r2SCAN+U predicts that Na3Fe(AsO4)(BO3) (P21/m) has a field gradient Vzz (Fe) of -4.52 ×10²¹ V/m², a field gradient's asymmetry (Fe) of 0.64, a field gradient Vzz (B) of 2.61 ×10²¹ V/m², a field gradient's asymmetry (B) of 0.33, a quadrupole coupling size (B) of 2.56 MHz and a highest NQR line (B) of 1.30 MHz.

r2SCAN predicts that GaAgOS (P21/c) has a field gradient Vzz (O) of -8.99 ×10²¹ V/m², a field gradient's asymmetry (O) of 0.27, a quadrupole coupling size (O) of 5.56 MHz, a highest NQR line (O) of 1.65 MHz, a field gradient Vzz (S) of 8.78 ×10²¹ V/m² and a field gradient's asymmetry (S) of 0.68.

r2SCAN predicts that ScMg8 (I4/mmm) has a field gradient Vzz (Sc) of 0.10 ×10²¹ V/m², a field gradient's asymmetry (Sc) of 0.00, a quadrupole coupling size (Sc) of 0.518 MHz and a highest NQR line (Sc) of 0.111 MHz.

r2SCAN gives Nb2Rh9Zn (P4/mmm) a field gradient Vzz (Nb) of -0.42 ×10²¹ V/m², a field gradient's asymmetry (Nb) of 0.00, a quadrupole coupling size (Nb) of 3.25 MHz, a highest NQR line (Nb) of 0.542 MHz, a field gradient Vzz (Zn) of 1.23 ×10²¹ V/m² and a field gradient's asymmetry (Zn) of 0.00.

r2SCAN predicts that GaMoTaTi (P4mm) has a field gradient Vzz (Ti) of -1.84 ×10²¹ V/m², a field gradient's asymmetry (Ti) of 0.00, a quadrupole coupling size (Ti) of 11.0 MHz, a highest NQR line (Ti) of 2.36 MHz, a field gradient Vzz (Ta) of -3.89 ×10²¹ V/m² and a field gradient's asymmetry (Ta) of 0.00.

r2SCAN predicts that TiPd2Ge (I4/mmm) has a field gradient Vzz (Pd) of 2.91 ×10²¹ V/m², a field gradient's asymmetry (Pd) of 0.00, a quadrupole coupling size (Pd) of 46.5 MHz, a highest NQR line (Pd) of 13.9 MHz, a field gradient Vzz (Ti) of 3.33 ×10²¹ V/m² and a field gradient's asymmetry (Ti) of 0.00.

r2SCAN gives Ba2PdCrO6 (P-3m1) a field gradient Vzz (Ba) of 11.3 ×10²¹ V/m², a field gradient's asymmetry (Ba) of 0.00, a quadrupole coupling size (Ba) of 64.2 MHz, a highest NQR line (Ba) of 32.1 MHz, a field gradient Vzz (Cr) of 8.98 ×10²¹ V/m² and a field gradient's asymmetry (Cr) of 0.00.

r2SCAN gives TiZrAsP (P63mc) a field gradient Vzz (Zr) of -2.39 ×10²¹ V/m², a field gradient's asymmetry (Zr) of 0.00, a quadrupole coupling size (Zr) of 10.2 MHz, a highest NQR line (Zr) of 3.06 MHz, a field gradient Vzz (Ti) of -1.76 ×10²¹ V/m² and a field gradient's asymmetry (Ti) of 0.00.

r2SCAN+rVV10 predicts that La6Si2AsI3 (C2/m) has a field gradient Vzz (Si) of 1.04 ×10²¹ V/m², a field gradient's asymmetry (Si) of 0.00, a field gradient Vzz (As) of 3.36 ×10²¹ V/m², a field gradient's asymmetry (As) of 0.04, a quadrupole coupling size (As) of 25.3 MHz and a highest NQR line (As) of 12.6 MHz.

r2SCAN+rVV10 predicts that CoCaP (P4/nmm) has a field gradient Vzz (Ca) of -0.99 ×10²¹ V/m², a field gradient's asymmetry (Ca) of 0.00, a quadrupole coupling size (Ca) of 0.982 MHz, a highest NQR line (Ca) of 0.210 MHz, a field gradient Vzz (Co) of -1.57 ×10²¹ V/m² and a field gradient's asymmetry (Co) of 0.00.

r2SCAN+rVV10 predicts that Rb5SiAs3 (Pnma) has a field gradient Vzz (Si) of 5.46 ×10²¹ V/m² and a field gradient's asymmetry (Si) of 0.08.

r2SCAN+rVV10 predicts that Ba2AsP (Cm) has a field gradient Vzz (As) of 27.2 ×10²¹ V/m², a field gradient's asymmetry (As) of 0.03, a quadrupole coupling size (As) of 204 MHz, a highest NQR line (As) of 102 MHz, a field gradient Vzz (P) of 11.4 ×10²¹ V/m² and a field gradient's asymmetry (P) of 0.02.

r2SCAN gives Ti4O3N (Pm-3m) a field gradient Vzz (O) of -0.31 ×10²¹ V/m², a field gradient's asymmetry (O) of 0.00, a quadrupole coupling size (O) of 0.194 MHz, a highest NQR line (O) of 0.058 MHz and a field gradient Vzz (N) of 0.00 ×10²¹ V/m².

r2SCAN gives TiHfAs2 (P-6m2) a field gradient Vzz (Hf) of -7.48 ×10²¹ V/m², a field gradient's asymmetry (Hf) of 0.00, a quadrupole coupling size (Hf) of 610 MHz, a highest NQR line (Hf) of 131 MHz, a field gradient Vzz (Ti) of -1.95 ×10²¹ V/m² and a field gradient's asymmetry (Ti) of 0.00.

r2SCAN gives InAuEr (P-62m) a field gradient Vzz (In) of -6.66 ×10²¹ V/m², a field gradient's asymmetry (In) of 0.54, a quadrupole coupling size (In) of 124 MHz and a highest NQR line (In) of 20.2 MHz.

r2SCAN gives VTi2C2 (C2/m) a field gradient Vzz (V) of -9.50 ×10²¹ V/m², a field gradient's asymmetry (V) of 0.80, a quadrupole coupling size (V) of 11.9 MHz and a highest NQR line (V) of 2.38 MHz.